r²SCAN predicts that IrPdY2 [P4/mmm, no. 123] has a ħω_p (intraband, unscreened) of 5.65 eV, a smallest eigenvalue of the unscreened plasma frequency tensor of 5.50 eV, a lowest-energy plasmon of 10.83 eV, a plasmonic figure of merit −ε′/ε″ at 633 nm of 0.60, a total solar absorptance of an opaque surface of 39 % and a light transmittance τv of a 10 nm layer of 44 %.
r²SCAN gives GaNi2Pt5Y2 [P4/mbm, no. 127] a first-neighbor distance r(Ni–Pt) of 2.52 Å, a first-neighbor distance r(Y–Ni) of 2.62 Å and a first-neighbor distance r(Pt–Ga) of 2.77 Å.